First-principles data

Compound & Symmetry & Case & Functional & Result \\
\hline
S$_3$Sc$_4$ & R$\bar{3}$m & spin-orbit: if heavy & r2SCAN with the coupling to phonons & Sommerfeld coefficient γ (r2SCAN, SOC-corrected where applicable) 9.55 mJ/(mol K²) \\
BHf$_2$N & Cmcm & - & Eliashberg theory (on r2SCAN's linear response, with PBEsol's spin-orbit correction) & Sommerfeld coefficient γ (r2SCAN, SOC-corrected where applicable) 3.22 mJ/(mol K²); anisotropic Eliashberg Tc with the r2SCAN functional (incl. SOC correction, if any) 1.4 K; λ$_e$-ph 0.43; T$_c$ (isotropic Migdal–Eliashberg) 0.7 K; clean-limit London penetration depth (r2SCAN, with any spin-orbit correction) 57 nm; coherence length ξ of the defect-free superconductor 846 nm \\
Ba5O4 & Immm & spin-orbit: if heavy & r2SCAN with the coupling to phonons & Sommerfeld coefficient γ (r2SCAN, SOC-corrected where applicable) 9.95 mJ/(mol K²) \\
Y4TaN5 & I4 & - & Eliashberg theory (on r2SCAN's linear response, with PBEsol's spin-orbit correction) & Sommerfeld coefficient γ (r2SCAN, SOC-corrected where applicable) 7.92 mJ/(mol K²); anisotropic Eliashberg Tc with the r2SCAN functional (incl. SOC correction, if any) 2.6 K; λ$_e$-ph 0.52; isotropic Eliashberg T$_c$ (r2SCAN, SOC-corrected where applicable) 2.6 K; spread of the SC gap Δ(k) over the FS (r2SCAN, incl. any SOC correction) 35 %; clean-limit London penetration depth (r2SCAN, with any spin-orbit correction) 52 nm \\
trinickel diarsenide (Ni$_3$As$_2$) & Ibam & - & r2SCAN with the coupling to phonons & Sommerfeld coefficient γ (r2SCAN, SOC-corrected where applicable) 7.83 mJ/(mol K²) \\
Ag$_2$In$_3$Mg & P$\bar{4}$m2 & spin-orbit: if heavy & r2SCAN with the coupling to phonons & Sommerfeld coefficient γ (r2SCAN, SOC-corrected where applicable) 7.60 mJ/(mol K²) \\